DFT-r2SCAN gives Cs4Mg3Br4Cl6 (space group I4/mmm) a ΔEf of -2.12 eV/atom.
DFT-r2SCAN gives MgMo2Si2(110) (space group #127) (terminated by half a plane of Mg, with Mo beneath) a vacuum work function of 3.89 eV.